Calculated properties

compound & symmetry & case & method & remark & result \\
\hline
CdI2-type I$_{2}$V(01-13) surface & P-3m1 & I-terminated, with V beneath & r2SCAN+U+rVV10 & - & μ$_{loc}$ (topmost V atoms) 2.67 Bohr magnetons \\
hexagonal Ga$_{2}$Pu(10-10) surface & P6/mmm & Ga-terminated, with Pu beneath & r2SCAN & - & μ$_{loc}$ (topmost Pu atoms) 5.23 Bohr magnetons \\
C14 Laves phase Ru$_{2}$Sm(10-11) surface & - & terminated by a half-occupied layer of Ru, with SmRu beneath & r2SCAN & 4f moments left out & μ$_{loc}$ (topmost Ru atoms) 0.17 Bohr magnetons \\
tetragonal FeK$_{2}$O$_{7}$P$_{2}$(001) surface & P-42$_{1}$m & terminated by 2 K, with 2 O beneath & r2SCAN+U & - & μ$_{loc}$ (topmost Fe atoms) 3.37 Bohr magnetons \\
tetragonal As$_{2}$Cr$_{3}$O$_{2}$Sr$_{2}$(118) surface & I4/mmm & terminated by a half-occupied layer of Cr, with Sr beneath & r2SCAN & - & μ$_{loc}$ (topmost Cr atoms) 2.89 Bohr magnetons \\
hexagonal Ge$_{3}$LaV(0001) surface & P6$_{3}$/mmc & terminated by a half-occupied layer of V, with LaGe$_{3}$ beneath & r2SCAN & - & μ$_{loc}$ (topmost V atoms) 1.97 Bohr magnetons \\
K$_{2}$Fe(SO$_{4}$)$_{2}$·6H$_{2}$O Tutton salt(010) surface & - & O-terminated, with H beneath & r2SCAN+U & - & μ$_{loc}$ (topmost Fe atoms) 3.49 Bohr magnetons \\
monoclinic FeK$_{3}$O$_{3}$(11-1) surface & C2/m & K-terminated, with K$_{2}$O beneath & r2SCAN+U & - & μ$_{loc}$ (topmost Fe atoms) 3.67 Bohr magnetons \\
orthorhombic Fe$_{2}$O$_{5}$Sr$_{3}$(011) surface & Immm & terminated by a half-occupied layer of O, with Fe, O and Sr beneath & r2SCAN+U & - & μ$_{loc}$ (topmost Fe atoms) 3.17 Bohr magnetons \\
tetragonal Al$_{4}$CoCu$_{3}$(001) surface & P4/mmm & terminated by a half-occupied layer of Cu, with Al, Cu, Al and Co beneath & r2SCAN & - & μ$_{loc}$ (topmost Co atoms) 0.84 Bohr magnetons \\
monoclinic Ba$_{2}$O$_{9}$P$_{2}$V(20-1) surface & C2/c & terminated by a half-occupied layer of Ba$_{2}$O$_{2}$, with OP, 2 O, VO, 2 O, OP, Ba$_{2}$O$_{2}$ and OP beneath & r2SCAN+U & - & μ$_{loc}$ (topmost V atoms) 0.69 Bohr magnetons \\
hexagonal HfMn$_{6}$Sn$_{6}$(0001) surface & P6/mmm & terminated by a half-occupied layer of Sn, with Sn beneath & r2SCAN & - & μ$_{loc}$ (topmost Mn atoms) 3.85 Bohr magnetons \\
orthorhombic O$_{2}$V(010) surface & Pbca & O-terminated, with V beneath & r2SCAN & - & μ$_{loc}$ (topmost V atoms) 0.46 Bohr magnetons \\
monoclinic O$_{6}$TiVY$_{2}$(010) surface & P2$_{1}$/c & O-terminated, with O and Y beneath & r2SCAN+U & - & μ$_{loc}$ (topmost V atoms) 2.03 Bohr magnetons \\
YWO4 & Cmmm & (111) surface, ending in O over O and YW & r2SCAN+U & - & μ$_{loc}$ (topmost W atoms) 0.33 Bohr magnetons \\
triclinic GeO$_{6}$V$_{2}$(01-1) surface & P-1 & terminated by a half-occupied layer of O, with VO beneath & r2SCAN & - & μ$_{loc}$ (topmost V atoms) 0.73 Bohr magnetons \\
orthorhombic Hf$_{2}$Ni$_{3}$Rh$_{3}$(112) surface & Pmmm & Hf$_{2}$Ni$_{3}$Rh$_{3}$-terminated, with Hf$_{2}$Ni$_{3}$Rh$_{3}$ beneath & r2SCAN & - & μ$_{loc}$ (topmost Ni atoms) 0.60 Bohr magnetons \\
Cu3Au-type MnPt$_{3}$(110) surface & - & terminated by a half-occupied layer of MnPt, with 2 Pt beneath & r2SCAN & - & μ$_{loc}$ (topmost Mn atoms) 4.30 Bohr magnetons \\
tetragonal Fe$_{2}$GeO$_{4}$(001) surface & I4$_{1}$/a & terminated by a half-occupied layer of Fe$_{2}$O$_{4}$, with Ge, Fe$_{2}$O$_{4}$ and Ge beneath & r2SCAN+U & - & μ$_{loc}$ (topmost Fe atoms) 3.10 Bohr magnetons \\
Ca2RuO4 & Pbca & (010) surface, ending in O over Ca & r2SCAN & - & μ$_{loc}$ (topmost Ru atoms) 1.10 Bohr magnetons \\
NpAu2Si2 & I4/mmm & (001) surface, ending in half a plane of Au over Si & r2SCAN & - & μ$_{loc}$ (topmost Np atoms) 3.75 Bohr magnetons \\
hexagonal AlSc$_{2}$(11-20) surface & P6$_{3}$/mmc & AlSc2-terminated, with AlSc2 beneath & r2SCAN & - & μ$_{loc}$ (topmost Sc atoms) 0.32 Bohr magnetons \\
monoclinic LaMnO$_{6}$SrTa(010) surface & Pc & O-terminated, with O and SrO beneath & r2SCAN+U & - & μ$_{loc}$ (topmost Mn atoms) 4.01 Bohr magnetons \\